Simulation summary

* Na5Li2Te2 (space group P4/nmm): r²SCAN total magnetic moment 0.00 μB per formula unit
* trigonal lead hafnium tin oxide Pb$_{3}$HfSn$_{2}$O$_{9}$ (space group P$\bar{3}$): r2SCAN+rVV10 total magnetic moment 0.00 μB per formula unit
* Y3Sb5O12 (space group I-43m): r2SCAN+rVV10 total magnetic moment 0.00 μB per formula unit
* orthorhombic barium aluminum arsenide Ba$_{3}$Al$_{2}$As$_{4}$ (space group Pnma): r²SCAN total magnetic moment 0.00 μB per formula unit
* tetragonal Fe-Co-Pt compound Fe$_{5}$Co$_{4}$Pt (space group P4/mmm): LDA (remark: another spin order may be lower) total magnetic moment 20.66 μB per formula unit
* hexagonal strontium iron nitride Sr$_{3}$FeN$_{3}$ (space group P6$_{3}$/m): PBE total magnetic moment 0.00 μB per formula unit
* monoclinic Cs$_{4}$Na$_{3}$CaSbTe$_{3}$ (space group P2$_{1}$/m): r2SCAN+rVV10 total magnetic moment 0.00 μB per formula unit
* Co3Ni (space group R-3m): PBEsol total magnetic moment 5.44 μB per formula unit
* NiSiO4 (space group P-1): r2SCAN+U total magnetic moment 0.00 μB per formula unit
* tetragonal KB$_{5}$C (space group P4mm): r²SCAN total magnetic moment 0.00 μB per formula unit
* tetragonal manganese tin oxide Mn$_{2}$SnO$_{6}$ (space group P4$_{2}$/mnm): r²SCAN total magnetic moment 0.00 μB per formula unit
* orthorhombic strontium gadolinium oxide Sr$_{2}$GdO$_{4}$ (space group Pbam): r²SCAN total magnetic moment 6.00 μB per formula unit
* orthorhombic Nd-Co-Al compound NdCoAl$_{2}$ (space group Cmcm): r²SCAN (remark: 4f moments left out) total magnetic moment 0.00 μB per formula unit
* monoclinic lanthanum iron aluminum oxide La$_{2}$FeAlO$_{6}$ (space group C2/m): r²SCAN (remark: another spin order may be lower) total magnetic moment 5.0 μB per formula unit
* hexagonal tungsten iridium nitride W$_{2}$IrN (space group P$\bar{6}$m2): r²SCAN total magnetic moment 0.00 μB per formula unit
* orthorhombic vanadium oxide V$_{3}$O$_{4}$ (space group Fdd2): r2SCANh total magnetic moment 2.00 μB per formula unit